## NiSnTe (Pca21)
r2SCAN results
absorptive part of the interband relative permittivity at 0.5 eV: 17
absorptive part of the interband relative permittivity at 0.75 eV: 31
absorptive part of the interband relative permittivity at 1 eV: 32
absorptive part of the interband relative permittivity at 1.25 eV: 36
absorptive part of the interband relative permittivity at 1.5 eV: 40
absorptive part of the interband relative permittivity at 2 eV: 33

## HoMg2 (P63/mmc)
r2SCAN results
absorptive part of the interband relative permittivity at 3 eV: 9.9
absorptive part of the interband relative permittivity at 5 eV: 5.2

## Mg2CuZn (P4/mmm, tetragonal)
r2SCAN results
absorptive part of the interband relative permittivity at 3 eV: 3.5
absorptive part of the interband relative permittivity at 5 eV: 2.6

## Ca2PdAu3Zn4 (P-4m2, tetragonal)
r2SCAN results
absorptive part of the interband relative permittivity at 0.5 eV: 121
absorptive part of the interband relative permittivity at 0.75 eV: 66
absorptive part of the interband relative permittivity at 1 eV: 37
absorptive part of the interband relative permittivity at 1.25 eV: 26
absorptive part of the interband relative permittivity at 1.5 eV: 18
absorptive part of the interband relative permittivity at 2 eV: 12

## Hf2AuC (Cmcm, orthorhombic)
r2SCAN results
absorptive part of the interband relative permittivity at 0.5 eV: 39
absorptive part of the interband relative permittivity at 0.75 eV: 46
absorptive part of the interband relative permittivity at 1 eV: 29
absorptive part of the interband relative permittivity at 1.25 eV: 20
absorptive part of the interband relative permittivity at 1.5 eV: 15
absorptive part of the interband relative permittivity at 2 eV: 15

## La3Zn3Al8 (Immm)
r2SCAN results
absorptive part of the interband relative permittivity at 0.5 eV: 71
absorptive part of the interband relative permittivity at 0.75 eV: 50
absorptive part of the interband relative permittivity at 1 eV: 45
absorptive part of the interband relative permittivity at 1.25 eV: 41
absorptive part of the interband relative permittivity at 1.5 eV: 33
absorptive part of the interband relative permittivity at 2 eV: 30

## Sr3MgIn2 (P4/mmm, tetragonal)
r2SCAN results
absorptive part of the interband relative permittivity at 3 eV: 5.3
absorptive part of the interband relative permittivity at 5 eV: 3.0

## V4Mo3Ru (P4/mmm, tetragonal)
r2SCAN results
absorptive part of the interband relative permittivity at 0.5 eV: 88
absorptive part of the interband relative permittivity at 0.75 eV: 45
absorptive part of the interband relative permittivity at 1 eV: 47
absorptive part of the interband relative permittivity at 1.25 eV: 42
absorptive part of the interband relative permittivity at 1.5 eV: 33
absorptive part of the interband relative permittivity at 2 eV: 32

## HoCo3Cu2 (P6/mmm, hexagonal)
r2SCAN results
absorptive part of the interband relative permittivity at 0.5 eV: 52
absorptive part of the interband relative permittivity at 0.75 eV: 48
absorptive part of the interband relative permittivity at 1 eV: 47
absorptive part of the interband relative permittivity at 1.25 eV: 33
absorptive part of the interband relative permittivity at 1.5 eV: 25
absorptive part of the interband relative permittivity at 2 eV: 25

## Mo2NiP3 (C2/m)
r2SCAN results
absorptive part of the interband relative permittivity at 0.5 eV: 63
absorptive part of the interband relative permittivity at 0.75 eV: 40
absorptive part of the interband relative permittivity at 1 eV: 34
absorptive part of the interband relative permittivity at 1.25 eV: 26
absorptive part of the interband relative permittivity at 1.5 eV: 23
absorptive part of the interband relative permittivity at 2 eV: 22

## CoRhPt (I4mm)
r2SCAN results
absorptive part of the interband relative permittivity at 0.5 eV: 104
absorptive part of the interband relative permittivity at 0.75 eV: 75
absorptive part of the interband relative permittivity at 1 eV: 60
absorptive part of the interband relative permittivity at 1.25 eV: 50
absorptive part of the interband relative permittivity at 1.5 eV: 46
absorptive part of the interband relative permittivity at 2 eV: 24

## CaIr2P (I41/amd, tetragonal)
r2SCAN results
absorptive part of the interband relative permittivity at 3 eV: 13
absorptive part of the interband relative permittivity at 5 eV: 7.1

## ScSi3 (Cmcm)
r2SCAN results
absorptive part of the interband relative permittivity at 0.5 eV: 54
absorptive part of the interband relative permittivity at 0.75 eV: 34
absorptive part of the interband relative permittivity at 1 eV: 28
absorptive part of the interband relative permittivity at 1.25 eV: 26
absorptive part of the interband relative permittivity at 1.5 eV: 24
absorptive part of the interband relative permittivity at 2 eV: 25

## Sr2CuAuAs2 (P-6m2, hexagonal)
r2SCAN results
absorptive part of the interband relative permittivity at 0.5 eV: 8.1
absorptive part of the interband relative permittivity at 0.75 eV: 6.6
absorptive part of the interband relative permittivity at 1 eV: 4.4
absorptive part of the interband relative permittivity at 1.25 eV: 5.2
absorptive part of the interband relative permittivity at 1.5 eV: 5.3
absorptive part of the interband relative permittivity at 2 eV: 7.4

## CaMgAgGa2 (I-4m2, tetragonal)
r2SCAN results
absorptive part of the interband relative permittivity at 0.5 eV: 47
absorptive part of the interband relative permittivity at 0.75 eV: 28
absorptive part of the interband relative permittivity at 1 eV: 18
absorptive part of the interband relative permittivity at 1.25 eV: 11
absorptive part of the interband relative permittivity at 1.5 eV: 10
absorptive part of the interband relative permittivity at 2 eV: 14

## Ni4Pt5Ag (P4/mmm, tetragonal)
r2SCAN results
absorptive part of the interband relative permittivity at 0.5 eV: 94
absorptive part of the interband relative permittivity at 0.75 eV: 58
absorptive part of the interband relative permittivity at 1 eV: 43
absorptive part of the interband relative permittivity at 1.25 eV: 34
absorptive part of the interband relative permittivity at 1.5 eV: 30
absorptive part of the interband relative permittivity at 2 eV: 20